Computed values

MS-PBEl gives trigonal Ca2BaP2 [#164] a unit cell volume of 158.7 Å³, a number of atoms in the cell of 5 and a volume per atom of 31.74 Å³. r²SCAN predicts that tetragonal beryllium dihydride (BeH2) [#136] has a cell volume (Z = 2) of 33.96 Å³. PET-MAD-S 1.6 (machine-learned potential) predicts that TaNbCN [P4/mmm] has a conventional cell volume (Z = 1) of 44.00 Å³ and a volume per atom of 11.00 Å³. GGA-PBE gives orthorhombic SiGe [#45] a cell volume V (16 atoms) of 320.0 Å³. r²SCAN predicts that Sc5Ga4 [C2/m] has a unit cell volume of 366.3 Å³ and a number of atoms in the cell of 18. r²SCAN+U predicts that triclinic Fe3Pb8F24 [#2] has a unit-cell volume (Z = 1) of 510.3 Å³. HSE predicts that trigonal Ag2CaSrAsP [#164] has a cell volume (12 atoms) of 275.8 Å³. PBE+D3(BJ) gives triclinic Sb8SeSTe10 [#2] a unit cell volume of 606.7 Å³ and a number of atoms in the cell of 20. r²SCAN predicts that LuPd2Al [Fm-3m] has a unit cell volume of 273.8 Å³ and a number of atoms in the cell of 16. r²SCAN+D3(BJ)+SOC predicts that cubic ZnRhIrSi [#216] has a unit cell volume (16 atoms) of 204.4 Å³. GGA-PBEsol predicts that orthorhombic Al5PtTaTi [#25] has a unit cell volume (Z = 1) of 123.6 Å³ and a volume per atom of 15.45 Å³. TM gives monoclinic AuCaBaO2Cl [#10] a volume of the unit cell of 264.8 Å³ and a number of atoms in the cell of 12.